## chalcopyrite-type ZnSnSb<sub>2</sub>, biaxially strained by -0.75% in the (110) plane
r²SCAN results
energy difference ΔE with respect to the unstrained lattice: 1.128 meV per atom
average in-plane stress (σ<sub>xx</sub> + σ<sub>yy</sub>)/2 (tensile > 0): -0.766 GPa

## In<sub>4</sub>Sb<sub>3</sub>Bi (P-43m, No. 215), +4.5% (001) biaxial strain, out-of-plane dimension fixed
MACE-MPA-0 (machine-learned potential) results
energy difference ΔE with respect to the unstrained lattice: 36.29 meV per atom
average in-plane stress (σ<sub>xx</sub> + σ<sub>yy</sub>)/2 (tensile > 0): 3.136 GPa

## wadsleyite (Mg2SiO4) (Imma), +1.2% biaxial strain in the (001) plane
r²SCAN results
energy difference ΔE with respect to the unstrained lattice: 3.011 meV per atom
average in-plane stress (σ<sub>xx</sub> + σ<sub>yy</sub>)/2 (tensile > 0): 4.269 GPa

## Ba6SSe3Te2 (C2/m), -2.4% biaxial strain in the (100) plane, other dimensions held
PBEsol results
energy difference ΔE with respect to the unstrained lattice: 15.33 meV per atom
average in-plane stress (σ<sub>xx</sub> + σ<sub>yy</sub>)/2 (tensile > 0): -2.875 GPa

## C (C2/m, No. 12), -1% uniaxial strain parallel to [100]
MEAM (force field) results
remark: doubtful: it relaxed to a cell whose proportions differ from the given one's by over 8%
energy difference ΔE with respect to the unstrained lattice: 0.534 meV per atom
uniaxial stress (+ tensile, − compressive): -3.276 GPa

## V<sub>4</sub>CrMn (P4/mmm, No. 123), biaxially strained by +2.4% in the (100) plane
r²SCAN results
remark: doubtful
energy difference ΔE with respect to the unstrained lattice: 18.42 meV per atom

## Sr<sub>2</sub>Au<sub>3</sub>AlGe<sub>4</sub> (P-4m2, No. 115), +0.8% uniaxial strain parallel to [001]
SevenNet-0 (machine-learned potential) results
energy difference ΔE with respect to the unstrained lattice: 0.167 meV per atom
uniaxial stress (+ tensile, − compressive): 0.309 GPa

## rock-salt CsF (Fm-3m, No. 225), biaxially strained by +0.75% in the (001) plane
r²SCAN results
energy difference ΔE with respect to the unstrained lattice: 0.261 meV per atom
average in-plane stress (σ<sub>xx</sub> + σ<sub>yy</sub>)/2 (tensile > 0): 0.415 GPa

## CaHOF (R3m, No. 160), biaxially strained by -0.8% in the (0001) plane
vdW-DF3-opt2 results
energy difference ΔE with respect to the unstrained lattice: 0.762 meV per atom
average in-plane stress (σ<sub>xx</sub> + σ<sub>yy</sub>)/2 (tensile > 0): -1.033 GPa

## pyrochlore Lu<sub>2</sub>Ti<sub>2</sub>O<sub>7</sub>, -1% uniaxial strain parallel to [001]
PET-OMAD-S+D3(BJ) (machine-learned potential) results
energy difference ΔE with respect to the unstrained lattice: 1.092 meV per atom
uniaxial stress (+ tensile, − compressive): -3.108 GPa

## SbNTe (P2<sub>1</sub>/c, No. 14), biaxially strained by +3% in the (001) plane
rVV10 results
energy difference ΔE with respect to the unstrained lattice: 1.351 meV per atom
average in-plane stress (σ<sub>xx</sub> + σ<sub>yy</sub>)/2 (tensile > 0): 0.224 GPa

## anti-CdI2-type Ti2O (P-3m1), +4.5% shear strain between [0001] and [1-100]
PET-MAD-S 1.6 (machine-learned potential) results
energy difference ΔE with respect to the unstrained lattice: 8.669 meV per atom
shear stress τ: 4.829 GPa

## 4H-ZnS, -2.4% uniaxial strain parallel to [11-20]
LDA results
energy difference ΔE with respect to the unstrained lattice: 3.372 meV per atom
uniaxial stress (+ tensile, − compressive): -2.373 GPa

## GaSb, biaxially strained by -1% in the (001) plane
mBEEF results
energy difference ΔE with respect to the unstrained lattice: 0.746 meV per atom
average in-plane stress (σ<sub>xx</sub> + σ<sub>yy</sub>)/2 (tensile > 0): -0.617 GPa

## CoPdNi<sub>4</sub> (C2/m, No. 12), +1.5% uniaxial strain parallel to [100]
EAM (force field) results
energy difference ΔE with respect to the unstrained lattice: 0.845 meV per atom
uniaxial stress (+ tensile, − compressive): 1.568 GPa

## GeSi<sub>5</sub> (P3m1, No. 156), -2.4% uniaxial strain parallel to [11-20]
Tersoff (force field) results
energy difference ΔE with respect to the unstrained lattice: 5.177 meV per atom
uniaxial stress (+ tensile, − compressive): -3.327 GPa

## KNaTeBr6 (P312), +0.5% uniaxial strain along [11-20]
PBEsol results
energy difference ΔE with respect to the unstrained lattice: 0.021 meV per atom
uniaxial stress (+ tensile, − compressive): 0.039 GPa

## GeSi<sub>10</sub>C (P3m1, No. 156), biaxially strained by -2% in the (0001) plane
PBEsol results
energy difference ΔE with respect to the unstrained lattice: 9.679 meV per atom
average in-plane stress (σ<sub>xx</sub> + σ<sub>yy</sub>)/2 (tensile > 0): -4.341 GPa

## CsGeTaS5 (P-1), +1.2% biaxial strain in the (001) plane
PBEsol results
energy difference ΔE with respect to the unstrained lattice: 0.566 meV per atom
average in-plane stress (σ<sub>xx</sub> + σ<sub>yy</sub>)/2 (tensile > 0): 0.399 GPa

## BN (P-6m2, No. 187), +0.5% uniaxial strain parallel to [0001]
rVV10 results
energy difference ΔE with respect to the unstrained lattice: 0.032 meV per atom
uniaxial stress (+ tensile, − compressive): 0.179 GPa

## MoRu6 (C2/m), -1.6% biaxial strain in the (001) plane
GFN1-xTB (tight binding) results
energy difference ΔE with respect to the unstrained lattice: 7.160 meV per atom
average in-plane stress (σ<sub>xx</sub> + σ<sub>yy</sub>)/2 (tensile > 0): -4.962 GPa

## RhCo<sub>7</sub> (P-6m2, No. 187), biaxially strained by +2.4% in the (11-20) plane
PET-OMat-S (machine-learned potential) results
energy difference ΔE with respect to the unstrained lattice: 13.18 meV per atom
average in-plane stress (σ<sub>xx</sub> + σ<sub>yy</sub>)/2 (tensile > 0): 7.704 GPa

## AlBN<sub>2</sub> (P3m1, No. 156), biaxially strained by -0.75% in the (0001) plane
PET-OMat-S (machine-learned potential) results
energy difference ΔE with respect to the unstrained lattice: 1.566 meV per atom
average in-plane stress (σ<sub>xx</sub> + σ<sub>yy</sub>)/2 (tensile > 0): -4.069 GPa

## Sc<sub>2</sub>TeS (R3m, No. 160), biaxially strained by -1% in the (11-20) plane
HSE06 results
energy difference ΔE with respect to the unstrained lattice: 2.496 meV per atom
average in-plane stress (σ<sub>xx</sub> + σ<sub>yy</sub>)/2 (tensile > 0): -1.932 GPa